formula & symmetry & method & result \\
\hline
MoW2Nb & Fm-3m, #225 & r²SCAN & Bader partial charge averaged over Nb sites 0.72 e; Bader partial charge averaged over W sites -0.37 e; Bader partial charge averaged over Mo sites 0.02 e \\
Cs2AgCmI6 & Fm-3m & r2SCAN+rVV10 & Bader partial charge averaged over Cs sites 0.86 e; Bader partial charge averaged over Ag sites 0.43 e; average QTAIM charge on Cm 1.75 e; Bader partial charge averaged over I sites -0.65 e \\
Sn3FeZr5 & P63/mcm, #193 & r²SCAN & Bader partial charge averaged over Zr sites 1.14 e; Bader partial charge averaged over Fe sites -1.08 e; Bader partial charge averaged over Sn sites -1.55 e \\
rocksalt yttrium monoarsenide & - & r²SCAN & Bader partial charge averaged over Y sites 1.83 e; Bader partial charge averaged over As sites -1.83 e \\
TlK3Cl4 & I4/mmm, #139 & r2SCAN+rVV10 & Bader partial charge averaged over K sites 0.85 e; Bader partial charge averaged over Tl sites 0.70 e; Bader partial charge averaged over Cl sites -0.81 e \\
Pt3Hf7 & P63mc, #186 & r²SCAN & Bader partial charge averaged over Hf sites 1.16 e; Bader partial charge averaged over Pt sites -2.71 e \\
orthorhombic indium orthovanadate & - & r²SCAN & Bader partial charge averaged over In sites 2.06 e; Bader partial charge averaged over V sites 2.28 e; Bader partial charge averaged over O sites -1.08 e \\
Tl5Ce3 & Cmcm, #63 & r²SCAN & Bader partial charge averaged over Ce sites 1.37 e; Bader partial charge averaged over Tl sites -0.82 e \\
Gd4Po3S4 & C2/m & r2SCAN+rVV10 & Bader partial charge averaged over Gd sites 1.85 e; Bader partial charge averaged over Po sites -0.76 e; Bader partial charge averaged over S sites -1.28 e \\
Al6Am4O12Te & I-43m & r²SCAN & Bader partial charge averaged over Al sites 2.57 e; Bader partial charge averaged over Am sites 1.54 e; Bader partial charge averaged over O sites -1.68 e; Bader partial charge averaged over Te sites -1.36 e \\
Pt6Sr2BSb & R-3m, #166 & r²SCAN & Bader partial charge averaged over Sr sites 1.44 e; Bader partial charge averaged over Pt sites -0.61 e; Bader partial charge averaged over B sites 0.33 e; Bader partial charge averaged over Sb sites 0.46 e \\
TlLa2ScO6 & P21/c & r²SCAN & Bader partial charge averaged over Tl sites 1.57 e; Bader partial charge averaged over La sites 2.15 e; Bader partial charge averaged over Sc sites 2.08 e; Bader partial charge averaged over O sites -1.32 e \\
Ga4Mg2Sc3 & C2/m, #12 & r²SCAN & Bader partial charge averaged over Sc sites 1.31 e; Bader partial charge averaged over Mg sites 1.45 e; Bader partial charge averaged over Ga sites -1.70 e \\
Cu2Ni5W & I4/mmm, #139 & r²SCAN & Bader partial charge averaged over W sites 0.87 e; Bader partial charge averaged over Ni sites -0.18 e; Bader partial charge averaged over Cu sites 0.01 e \\
Pd2YP2 & P4/nmm, #129 & r²SCAN & Bader partial charge averaged over Y sites 1.82 e; Bader partial charge averaged over Pd sites -0.41 e; Bader partial charge averaged over P sites -0.50 e \\
Zn6Au5La3 & Immm, #71 & r²SCAN & Bader partial charge averaged over La sites 1.57 e; Bader partial charge averaged over Au sites -1.13 e; Bader partial charge averaged over Zn sites 0.16 e \\
GaCuRu2Sc4 & R-3m, #166 & r²SCAN & Bader partial charge averaged over Sc sites 1.50 e; Bader partial charge averaged over Ru sites -1.90 e; Bader partial charge averaged over Cu sites -1.08 e; Bader partial charge averaged over Ga sites -1.10 e \\
C9H13ClO4 & P21, #4 & r2SCAN+rVV10 & Bader partial charge averaged over C sites 0.35 e; Bader partial charge averaged over H sites 0.15 e; Bader partial charge averaged over O sites -1.19 e; Bader partial charge averaged over Cl sites -0.33 e \\
C4H12AgCsN2O8S4 & C2/c, #15 & r2SCAN+rVV10 & Bader partial charge averaged over Cs sites 0.93 e; Bader partial charge averaged over Ag sites 0.63 e; Bader partial charge averaged over C sites -0.20 e; Bader partial charge averaged over O sites -1.40 e; Bader partial charge averaged over N sites -1.67 e; Bader partial charge averaged over H sites 0.10 e \\
TlS2AtO8 & C2/m & r²SCAN & Bader partial charge averaged over Tl sites 0.90 e; Bader partial charge averaged over S sites 4.01 e; Bader partial charge averaged over At sites 1.86 e; Bader partial charge averaged over O sites -1.35 e \\
PdRuLa4 & C2/c, #15 & r²SCAN & Bader partial charge averaged over La sites 0.93 e; Bader partial charge averaged over Ru sites -1.93 e; Bader partial charge averaged over Pd sites -1.78 e \\
RuMgGe2 & Cmcm, #63 & r²SCAN & Bader partial charge averaged over Mg sites 1.60 e; Bader partial charge averaged over Ru sites -1.00 e; Bader partial charge averaged over Ge sites -0.30 e \\
LaRh3Sb & Imma & r²SCAN & Bader partial charge averaged over La sites 1.48 e; Bader partial charge averaged over Rh sites -0.53 e; Bader partial charge averaged over Sb sites 0.11 e \\
Ni4Zr2HfSb4 & I-42m, #121 & r²SCAN & Bader partial charge averaged over Hf sites 1.62 e; Bader partial charge averaged over Zr sites 1.56 e; Bader partial charge averaged over Ni sites -0.73 e; Bader partial charge averaged over Sb sites -0.46 e \\